Formula, Space group, Functional, Sensitivity of the electrical resistivity to a factor-of-ten decrease in the assumed scattering rate [%], Thermoelectric power factor S²σ of the paramagnetic phase at 600 K from DMFT [μW/(cm K²)], Paramagnetic DMFT electronic thermal conductivity at 600 K [W/mK]
Y2Mn5Co12, R-3m, r2SCAN+DMFT at 600 K with a fixed double counting, 6, 0.0, 14.3